{"compound": "ScZnCsF6", "space_group": "P312, no. 149", "method": "r2SCAN+SOC", "remark": "doubtful", "hole effective mass (harmonic mean over directions) [mₑ]": 6.848}
{"compound": "ordered Mg0.5Hg0.5S", "space_group": "R-3m, no. 166", "method": "r2SCAN", "hole effective mass (harmonic mean over directions) [mₑ]": 1.060}
{"compound": "Hg2MgSe2Te", "space_group": "Imm2, no. 44", "method": "r2SCAN", "hole effective mass (harmonic mean over directions) [mₑ]": 0.134}
{"compound": "InGaS2", "space_group": "P21/m", "method": "LDA", "hole effective mass (harmonic mean over directions) [mₑ]": 0.482}